Simulation summary

| compound | symmetry | functional | V/N [Å^3/atom] |
|---|---|---|---|
| F5SrTi | P2_1/c | DFT-r2SCAN | 16.1 |
| FeH6MnNa2 | Fm-3m | DFT-PBE | 8.8 |